Compound; Symmetry; Theory; Result
RuCo2Sc6; Immm; r²SCAN; "ΔE_hull 56 meV/atom; crystal binding energy relative to isolated atoms 4.68 eV per atom; D(EF) 0.57 per eV per atom; band value of the electronic specific heat coefficient 11.97 mJ/(mol K²); theoretical density 4.80 g cm⁻³"
MnCaN2; Pnma; r²SCAN; "ΔE_hull 104 meV/atom; crystal binding energy relative to isolated atoms 4.50 eV per atom; D(EF) 0.28 per eV per atom; band value of the electronic specific heat coefficient 2.64 mJ/(mol K²); theoretical density 4.02 g cm⁻³"
BaAu2AlSe4; I222; r2SCAN+rVV10; "ΔE_hull 57 meV/atom; crystal binding energy relative to isolated atoms 4.00 eV per atom; D(EF) 0.31 per eV per atom; band value of the electronic specific heat coefficient 5.84 mJ/(mol K²); theoretical density 7.06 g cm⁻³; formation energy per atom including spin-orbit coupling -0.937 eV per atom"
Cu3Ge; P6_3/mmc; r²SCAN; "ΔE_hull 19 meV/atom; crystal binding energy relative to isolated atoms 3.87 eV per atom; D(EF) 0.25 per eV per atom; band value of the electronic specific heat coefficient 2.40 mJ/(mol K²); theoretical density 8.83 g cm⁻³"
Sc9Al3O2; P-3m1; r²SCAN; "ΔE_hull 18 meV/atom; crystal binding energy relative to isolated atoms 4.95 eV per atom; D(EF) 0.62 per eV per atom; band value of the electronic specific heat coefficient 20.3 mJ/(mol K²); theoretical density 3.36 g cm⁻³"
TiPdAuIn; F-43m; r²SCAN; "ΔE_hull 63 meV/atom; crystal binding energy relative to isolated atoms 4.14 eV per atom; D(EF) 0.56 per eV per atom; band value of the electronic specific heat coefficient 5.28 mJ/(mol K²); theoretical density 11.26 g cm⁻³; formation energy per atom including spin-orbit coupling -0.499 eV per atom"
Zn5Ir3; I4/mmm; r²SCAN; "ΔE_hull 65 meV/atom; crystal binding energy relative to isolated atoms 3.81 eV per atom; D(EF) 0.25 per eV per atom; band value of the electronic specific heat coefficient 4.72 mJ/(mol K²); theoretical density 13.83 g cm⁻³; formation energy per atom including spin-orbit coupling -0.200 eV per atom"
Sr3Rh2O7; I4/mmm; r²SCAN; "ΔE_hull 36 meV/atom; crystal binding energy relative to isolated atoms 5.04 eV per atom; D(EF) 0.39 per eV per atom; band value of the electronic specific heat coefficient 11.2 mJ/(mol K²); theoretical density 6.16 g cm⁻³"